Calculated properties

According to HSE06 on a learned potential's paths, V_K migration in K2S3 [Cmc2_1] (ion charge: 1, path: the easiest) has a migration barrier E_m of 0.27 eV.
At the HSE level, Ta3O8 [Pmma] shows a theoretical bandgap energy of 0.00 eV.
At the DFT-LDA level, V2OH2F2 [C2/c] shows a theoretical bandgap energy of 0.47 eV.
At the r²SCAN level, La2Ag3ZnGa4 [P-4m2] shows an ε_2^inter(3 eV) of 10 and an ε_2^inter(5 eV) of 7.0.